Simulation summary

According to r²SCAN, Ca2Ti7O16 (R-3) has a strongest infrared line of 315 cm-1, a strongest infrared line's intensity of 5263 km/mol, a total infrared intensity of 41803 km/mol and a highest polar longitudinal frequency of 779 cm-1.